| Compound | Space group | Case | Functional | Remark | Result |
|---|---|---|---|---|---|
| Mg3Au4Zn | P4/mmm | - | r2SCAN | - | ħω_p (intraband, unscreened) 8.22 eV; unscreened plasma energy (minimum over polarisation directions) 7.46 eV; −ε1/ε2 at 633 nm 1.9; fraction of incident sunlight absorbed by an opaque specimen 15 %; visible transmittance T_vis at a film thickness of 10 nm 22 %; width of the hyperbolic region 0.00 eV |
| NaMn2CrCl8 | P2/m | - | r2SCAN+U | - | local magnetic moment on Mn 4.46 μ_B; local magnetic moment on Cr 2.84 μ_B |
| AgCrTe2 | R3m | - | r2SCAN+rVV10 | - | in-plane electron effective mass m*ab 0.89 m_0; electron effective mass along the c axis 3.9 m_0 |
| Sc3HfNi4 | I4/mmm | - | r2SCAN | - | ratio of absorption cross-section to particle volume for a small sphere suspended in water at wavelengths of 400 to 700 nm 18 μm²/μm³; ratio of absorption cross-section to particle volume for a small sphere suspended in water at wavelengths of 700 to 1350 nm 10 μm²/μm³ |
| Pd5Se8 | F-43m | - | r2SCAN | - | Pd RMS displacement per axis at 298 K 0.101 Å; Se RMS displacement per axis at 298 K 0.107 Å |
| Cd3TeS2 | Fdd2 | Te vacancy | HSE06 | further charges may be stable | (+2/0) defect level above the top of the valence band 1.10 eV; (+2/0) defect level below the bottom of the conduction band 0.57 eV |
| Ba3NiNb2O9 | P-3m1 | - | r2SCAN+U | - | upper limit of the phonon spectrum 798 cm-1; maximum ωLO(Γ) 787 cm-1; DOS-weighted average phonon frequency ωav 306 cm-1; Debye temperature ΘD based on the mean phonon frequency ⟨ω⟩ 587 K; largest phonon band gap 65 cm-1; phonon zero-point energy EZP 56.9 meV atom⁻¹ |
| a-As–Sb–Se (15 at.% As, 19 at.% Sb and 66 at.% Se) | - | - | r2SCAN+rVV10 | a learned potential made the glass; this method failed its lab check; its conductivities tend to be low | harmonic Allen-Feldman heat conductivity at 300 K 0.156 W m-1 K-1; heat diffusivity at 300 K 0.116 mm²/s |
| ZrSnF6 | P2/c | mobile electrons | r2SCAN + SOC | - | thermopower at 600 K for a doping level of 1e+18 cm⁻³ -684 uV/K; thermopower at 600 K for a doping level of 1e+19 cm⁻³ -486 uV/K; thermopower at 600 K for a doping level of 1e+20 cm⁻³ -290 uV/K; thermopower at 600 K for a doping level of 1e+21 cm⁻³ -110 uV/K |
| CoReF6 | R-3 | - | r2SCAN+U | - | absolute local spin moment on Co including SOC 2.63 μ_B; absolute local spin moment on Re including SOC 1.44 μ_B; net spin moment with SOC 0.06 μB per formula unit |
| LaMgPt4Al2 | R-3m | - | r2SCAN | - | Im ε_inter at ħω = 3 eV 7.8; Im ε_inter at ħω = 5 eV 6.0 |
| InGa3N4 | P3m1 | Ga on the In site, chemical potentials set by the host's decomposition products | r2SCAN with HSE06 band edges | Its formation energy is below zero at every Fermi level, so either the crystal takes up this defect in bulk, or a competing phase that would limit it isn't listed | midgap formation energy -0.57 eV |
| Ba2AuGe | Cmcm | - | r2SCAN | - | barium 5d density of states at the Fermi energy per eV per barium atom 0.61; gold 5d density of states at the Fermi energy per eV per gold atom 0.020; germanium 4s density of states at the Fermi energy per eV per germanium atom 0.027; germanium 4p density of states at the Fermi energy per eV per germanium atom 0.31 |
| RaBaCe2As4 | Imma | - | r2SCAN+rVV10 | - | volume per atom 31.4 Å^3/atom |
| BiCu5S4 | Pmmn | - | r2SCAN | - | enthalpy of formation -0.18 eV atom⁻¹ |
| Pd8Sb2Te | C2/m | - | r2SCAN | - | ħω_p (intraband, unscreened) 3.75 eV; unscreened plasma energy (minimum over polarisation directions) 2.84 eV; −ε1/ε2 at 633 nm 0.26; fraction of incident sunlight absorbed by an opaque specimen 40 %; visible transmittance T_vis at a film thickness of 10 nm 34 %; width of the hyperbolic region 0.00 eV |
| Mg2NbN3 | C2/c | Mg on the Nb site | HSE06 | - | (−2/−3) defect level above the top of the valence band 0.92 eV; (−2/−3) defect level below the bottom of the conduction band 1.39 eV |
| CrV3Se6 | R3 | - | r2SCAN | - | chromium 3d density of states at the Fermi energy per eV per chromium atom 0.28; vanadium 3d density of states at the Fermi energy per eV per vanadium atom 1.49; selenium 4p density of states at the Fermi energy per eV per selenium atom 0.32 |
| C10H14MgN4O8 | P-1 | - | r2SCAN+rVV10 shifted to the HSE06 gap | - | n(0) 1.68; optical permittivity ε_opt 2.82; index of refraction at 589 nm 1.71; long-wavelength Δn 0.335; double refraction for 589 nm light 0.362; Abbe value 32 |
| In3AlP4 | P-43m | - | Boltzmann equation in r2SCAN | - | off-diagonal share of the lattice thermal conductivity at 300 K from r2SCAN Boltzmann transport 0.44 %; ratio of κL in the most conductive direction to that in the least conductive at 300 K (Boltzmann transport, r²SCAN) 1.00; worst-direction phonon thermal conductivity kph at 300 K (Boltzmann transport, r2SCAN) 37.94 W m-1 K-1; ⟨Γ/ω⟩ (phonon BTE, r2SCAN, 300 K) 0.53 %; average lattice thermal conductivity at 300 K from the Boltzmann transport equation with r2SCAN 37.94 W m-1 K-1 |
| amorphous silicon-nitrogen (56 at.% Si and 44 at.% N, ρ = 2.384 g/cm³) | - | - | r2SCAN with HSE06's shift | a learned potential made the glass; this method failed a lab check: refractive index | index of refraction at 633 nm 2.691 |
| CaMgRh2O5 | C2/m | - | r2SCAN | - | volume per atom 11.6 Å^3/atom |
| LiSrAlF6 (LiSAF) | - | mobile electrons | HSE06 + SOC | - | thermopower at 300 K for a doping level of 1e+18 cm⁻³ -421 uV/K; thermopower at 300 K for a doping level of 1e+19 cm⁻³ -228 uV/K; thermopower at 300 K for a doping level of 1e+20 cm⁻³ -76 uV/K |
| Sr3BiN | Pm-3m | O on Bi's site, in the growth that favours it most | r2SCAN+rVV10 with HSE06 band edges | - | defect formation energy of the +1 charge state for EF at the valence band edge 2.08 eV; defect formation energy of the 0 charge state for EF at the valence band edge 2.57 eV; defect formation energy of the -1 charge state for EF at the valence band edge 3.63 eV |